Computed values

When Ca2Cu2Sn3 (space group #63) is calculated with r²SCAN+rVV10, the net magnetization is 0.00 μ_B/atom. When Ba2PbPuO6 (space group #225) is calculated with r²SCAN+U, the net magnetization is 0.40 μ_B/atom. We ran r²SCAN+U+rVV10 on brannerite-type ZnV2O6 (space group #12) and found that its net magnetization is 0.00 μ_B/atom. We ran HSE on Mn6ZnSnN2 (space group #123) and found that its net magnetization is 1.91 μ_B/atom. We ran r²SCAN on Ta2CoRh5 (space group #55) and found that its net magnetization is 0.00 μ_B/atom. When EuCu2 (space group Imma) is calculated with r²SCAN, the net magnetization is 2.37 μ_B/atom. When Sc3Co2Ga (space group #123) is calculated with r²SCAN, the net magnetization is 0.00 μ_B/atom. We ran GGA-PBEsol on Heusler DyAg2In (remark: 4f moments left out) and found that its net magnetization is 0.00 μ_B/atom.